First-principles data

Calculations on beta-brass (CuZn) (space group Pm-3m) (+1% (111) biaxial strain) with GGA-PBEsol yield a ρλ perpendicular to the c-axis of 7.065 10⁻¹⁶ Ω m², a bulk resistivity × MFP, c direction of 7.032 10⁻¹⁶ Ω m², an energy relative to the unstrained structure of 1.930 meV/atom and a half-trace of the in-plane stress tensor (compression negative) of 2.659 GPa.